First-principles data

ordered Rb0.5K1.5O (space group P-4m2, tetragonal) by r2SCAN meta-GGA → main component V<sub>zz</sub> of the EFG tensor at Rb -0.96 ×10²¹ V/m², EFG asymmetry parameter η at the Rb site 0.00, Rb NQCC (absolute value) 3.09 MHz, highest Rb NQR frequency 1.54 MHz, main component V<sub>zz</sub> of the EFG tensor at O -0.74 ×10²¹ V/m², EFG asymmetry parameter η at the O site 0.99
Zr7Co4ZnAs8 (space group P3m1) by r2SCAN meta-GGA → enthalpy of formation -0.89 eV per atom
AgCu<sub>2</sub>SbS<sub>4</sub> (space group I-42m, tetragonal), strontium at the silver position (SrAg), growth conditions giving the lowest defect formation energy by r2SCAN with HSE06 band edges → formation energy ΔE<sub>f</sub> with the Fermi level at the center of the bandgap 1.46 eV
Hf<sub>2</sub>TiTe<sub>6</sub> (space group P-3m1, trigonal), ε<sub>biax</sub> = -2% in the (0001) plane by r2SCAN+D3(BJ) → wavenumber of the lowest-lying optical phonon at the Brillouin zone centre (negative if imaginary) 18.63 cm^-1
TiNb3O6 (space group R-3) by HSE06 hybrid DFT → enthalpy of formation -2.69 eV per atom
W<sub>5</sub>Mo (space group C2/m, monoclinic) by r2SCAN meta-GGA → main component V<sub>zz</sub> of the EFG tensor at Mo -0.42 ×10²¹ V/m², EFG asymmetry parameter η at the Mo site 0.95, Mo NQCC (absolute value) 0.221 MHz, highest Mo NQR frequency 0.059 MHz
I222 Ag2BaSnSe4(001) on Aea2 Si2CN4(100) by r2SCAN+rVV10 with HSE06 band edges → valence band offset of Ag<sub>2</sub>BaSnSe<sub>4</sub> with respect to Si<sub>2</sub>CN<sub>4</sub> 2.39 eV, conduction band offset of Ag<sub>2</sub>BaSnSe<sub>4</sub> with respect to Si<sub>2</sub>CN<sub>4</sub> -2.51 eV
Sr<sub>2</sub>LaNbO<sub>6</sub> (space group R-3, rhombohedral) by DFT-LDA → average electron effective mass 0.80 mₑ